Computed values

crystal; symmetry; theory; energy difference between the first and second conduction bands [eV]; hole effective mass [m_0]; hole density-of-states effective mass [m_0]; N_v at 300 K [per cm³]
Ho2ReO5; I4/m, tetragonal; r2SCAN; 0.05; 3.3; 14; 1.3e+21